First-principles data

Crystal & Space group & Functional & Result \\
\hline
TmCo2Ge2 & I4/mmm & DFT (r2SCAN) & magnitude of the Ge quadrupole coupling constant 30.0 MHz; highest-frequency Ge NQR line 5.01 MHz \\
Sc2Pd5Cu & Pbam & DFT (r2SCAN) & magnitude of the Cu quadrupole coupling constant 17.2 MHz; highest-frequency Cu NQR line 8.95 MHz \\
KBO2 & R-3c, no. 167 & DFT (r2SCAN) & magnitude of the B quadrupole coupling constant 2.40 MHz; highest-frequency B NQR line 1.31 MHz \\
Rb2HgZn2Se4 & C2/m, no. 12 & r2SCAN+rVV10 & magnitude of the Zn quadrupole coupling constant 7.73 MHz; highest-frequency Zn NQR line 2.07 MHz \\
MgPd2Ga5 & Immm, no. 71 & DFT (r2SCAN) & magnitude of the Pd quadrupole coupling constant 83.7 MHz; highest-frequency Pd NQR line 22.8 MHz \\
LiCaPaS4 & Imma & r2SCAN+rVV10 & magnitude of the Ca quadrupole coupling constant 1.21 MHz; highest-frequency Ca NQR line 0.258 MHz; protactinium electric field gradient (V_zz) 22.2 ×10²¹ V/m²; EFG asymmetry (Pa) 0.54 \\
Zr2Zn2C & R-3m, no. 166 & DFT (r2SCAN) & magnitude of the Zn quadrupole coupling constant 10.5 MHz; highest-frequency Zn NQR line 3.15 MHz; carbon electric field gradient (V_zz) 0.43 ×10²¹ V/m²; EFG asymmetry (C) 0.00 \\
Na2CaLuF8 & I-4m2, no. 119 & DFT (r2SCAN) & magnitude of the Lu quadrupole coupling constant 84.1 MHz; highest-frequency Lu NQR line 18.0 MHz; fluorine electric field gradient (V_zz) 3.35 ×10²¹ V/m²; EFG asymmetry (F) 0.27 \\
HfNbMn2 & P4/mmm, no. 123 & DFT (r2SCAN) & magnitude of the Nb quadrupole coupling constant 14.0 MHz; highest-frequency Nb NQR line 2.34 MHz; manganese electric field gradient (V_zz) 1.88 ×10²¹ V/m²; EFG asymmetry (Mn) 0.39; magnitude of the Mn quadrupole coupling constant 15.0 MHz; highest-frequency Mn NQR line 4.38 MHz \\
VW5Mo2 & I4/mmm, no. 139 & DFT (r2SCAN) & magnitude of the Mo quadrupole coupling constant 0.394 MHz; highest-frequency Mo NQR line 0.112 MHz \\
Rb2BaPt2(CN)8 & P4/mmm, no. 123 & DFT (r2SCAN) & magnitude of the Ba quadrupole coupling constant 20.3 MHz; highest-frequency Ba NQR line 10.1 MHz; carbon electric field gradient (V_zz) -5.38 ×10²¹ V/m²; EFG asymmetry (C) 0.04; nitrogen electric field gradient (V_zz) -7.54 ×10²¹ V/m²; EFG asymmetry (N) 0.02 \\
C11H9N5OS & P-1, no. 2 & r2SCAN+rVV10 & magnitude of the S quadrupole coupling constant 35.0 MHz; highest-frequency S NQR line 19.0 MHz \\
SrBiO(BO3) & P2_1/c, no. 14 & DFT (r2SCAN) & magnitude of the Bi quadrupole coupling constant 596 MHz; highest-frequency Bi NQR line 98.8 MHz; boron electric field gradient (V_zz) 3.09 ×10²¹ V/m²; EFG asymmetry (B) 0.15; magnitude of the B quadrupole coupling constant 3.04 MHz; highest-frequency B NQR line 1.52 MHz \\
NaGdPd2F8 & I422, no. 97 & DFT (r2SCAN) & magnitude of the Gd quadrupole coupling constant 383 MHz; highest-frequency Gd NQR line 192 MHz; fluorine electric field gradient (V_zz) 12.7 ×10²¹ V/m²; EFG asymmetry (F) 0.30 \\
CoRuGa2 & P4/mmm, no. 123 & DFT (r2SCAN) & magnitude of the Ru quadrupole coupling constant 9.65 MHz; highest-frequency Ru NQR line 2.79 MHz; gallium electric field gradient (V_zz) 3.61 ×10²¹ V/m²; EFG asymmetry (Ga) 0.61; magnitude of the Ga quadrupole coupling constant 14.9 MHz; highest-frequency Ga NQR line 7.92 MHz \\
Sr2In3Bi2 & C2/m, no. 12 & r2SCAN+rVV10 & magnitude of the Bi quadrupole coupling constant 352 MHz; highest-frequency Bi NQR line 55.4 MHz \\
HfZn2Al5 & C2/m, no. 12 & DFT (r2SCAN) & magnitude of the Zn quadrupole coupling constant 13.6 MHz; highest-frequency Zn NQR line 3.74 MHz \\
NOCl & P2_1/c, no. 14 & r2SCAN+rVV10 & magnitude of the Cl quadrupole coupling constant 22.7 MHz; highest-frequency Cl NQR line 12.4 MHz; oxygen electric field gradient (V_zz) 3.61 ×10²¹ V/m²; EFG asymmetry (O) 0.79; magnitude of the O quadrupole coupling constant 2.24 MHz; highest-frequency O NQR line 0.613 MHz \\
Ta3VMoSe10 & R3m, no. 160 & r2SCAN+rVV10 & magnitude of the Mo quadrupole coupling constant 4.35 MHz; highest-frequency Mo NQR line 1.31 MHz \\
Ca2Cu4Al5 & Fmmm, no. 69 & DFT (r2SCAN) & magnitude of the Cu quadrupole coupling constant 9.91 MHz; highest-frequency Cu NQR line 5.21 MHz \\
HfTa3Ga2 & Fmm2 & DFT (r2SCAN) & magnitude of the Ga quadrupole coupling constant 26.9 MHz; highest-frequency Ga NQR line 13.4 MHz \\
Ba3AsS & P21/m & r2SCAN+rVV10 & magnitude of the S quadrupole coupling constant 0.444 MHz; highest-frequency S NQR line 0.226 MHz \\
Ti2Ni2PdPtAl2 & P-4m2, no. 115 & DFT (r2SCAN) & magnitude of the Pd quadrupole coupling constant 5.74 MHz; highest-frequency Pd NQR line 1.72 MHz; aluminum electric field gradient (V_zz) -0.06 ×10²¹ V/m²; magnitude of the Al quadrupole coupling constant 0.221 MHz; highest-frequency Al NQR line 0.059 MHz \\
Pd2NiSi & Cmcm, no. 63 & DFT (r2SCAN) & magnitude of the Ni quadrupole coupling constant 16.4 MHz; highest-frequency Ni NQR line 8.92 MHz; silicon electric field gradient (V_zz) 2.74 ×10²¹ V/m²; EFG asymmetry (Si) 0.69 \\